CsP2BiSe6 in P21 was studied in PBE+D3(BJ), where its computed band gap Eg equals 1.92 eV.